Computed values

With DFT-r2SCAN, we obtain for CaIr2Ge2 (space group I4/mmm) a formation energy of -0.74 eV/atom.
Calculations on KNa2PuBr6 (space group R3) with r²SCAN+U yield a formation energy of -1.91 eV/atom.
Calculations on Li2SnGeSe4 (space group I-42m) with PET-OMat-S (machine-learned potential) yield a formation energy of -0.68 eV/atom.
Calculations on BaSr3Pd4Ag2 (space group C2) with GAM yield a formation energy of -0.33 eV/atom.
With DFT-r2SCAN, we obtain for LaPtAuAl5 (space group Imm2) a formation energy of -0.79 eV/atom.
With DFT-r2SCAN, we obtain for Cs3AmF7 (space group Cm) a formation energy of -3.28 eV/atom.
Calculations on La2CuTe4 (space group P21) with r²SCAN+rVV10 yield a formation energy of -1.37 eV/atom.
With DFT-r2SCAN, we obtain for Sc2CuSi3 (space group Fmmm) a formation energy of -0.65 eV/atom.
With r²SCAN+U, we obtain for NaFe3Al6Si6O21(BO3)3F (space group R3m) a formation energy of -2.92 eV/atom.
With r²SCAN+D3(BJ)-ATM, we obtain for YLuLa6O2 (space group P4/mmm) (1 + 1 superlattice) a formation energy of -1.25 eV/atom.
With DFT-r2SCAN, we obtain for Zr3TlC2 (space group P63/mmc) a formation energy of -0.87 eV/atom.
With MACE-MPA-0 (machine-learned potential), we obtain for SrInGaSnO6 (space group R3) a formation energy of -2.06 eV/atom.